First-principles data

[MACE-MPA-0 (machine-learned potential)] Cd6S3Se2Te (space group R3m): conventional cell volume (hexagonal axes) = 1053 Å³, number of atoms in the cell = 36
[r2SCAN+rVV10] Rh2ZrS5 (space group P-1): conventional cell volume (Z = 2) = 306.4 Å³
[HISS] Mo2Ag2Cu (space group I4mm): conventional cell volume = 151.7 Å³, number of atoms in the cell = 10
[r2SCAN] Na2SnH5F (space group I4mm): conventional cell volume (18 atoms) = 224.2 Å³
[rVV10] Pb3Bi2Se6 (space group R-3m): conventional cell volume (hexagonal axes) = 995.4 Å³, number of formula units Z = 3, volume per atom = 30.16 Å³
[SCAN] NaLuO2 (space group P63/mmc): conventional cell volume = 105.1 Å³, number of atoms in the cell = 8, volume per atom = 13.14 Å³
[r2SCAN] TiCo5Bi (space group P63mc): conventional cell volume = 385.3 Å³, number of formula units Z = 4
[HSE06] Sr4ZrTi3O12 (space group Pmmm): conventional cell volume (20 atoms) = 248.2 Å³
[MACE-MPA-0 (machine-learned potential)] TaMo3W2Al2 (space group I4mm): conventional cell volume = 252.0 Å³, number of formula units Z = 2
[PBEsol+D3] hexagonal close-packed lead: conventional cell volume = 57.76 Å³, number of atoms in the cell = 2
[HSE06] BaSrAgAuO4 (space group P-1): conventional cell volume = 134.2 Å³, number of formula units Z = 1
[HISS] Ni7Ge (space group P-6m2) (remark: doubtful): conventional cell volume = 94.56 Å³, number of formula units Z = 1, volume per atom = 11.82 Å³